DFT results

1. orthorhombic NiTa<sub>2</sub>S<sub>5</sub> (Cmcm): r²SCAN+rVV10 density 6.12 g/cm3, formation energy ΔE<sub>cp</sub> relative to the most competing phases 1 meV per atom, E<sub>coh</sub> 5.69 eV/atom, D(E<sub>F</sub>) 0.102 per eV per atom
2. monoclinic B<sub>6</sub>P<sub>2</sub>O<sub>11</sub> (C2): PBE density 1.22 g/cm3, formation energy ΔE<sub>cp</sub> relative to the most competing phases 89 meV per atom, E<sub>coh</sub> 6.25 eV/atom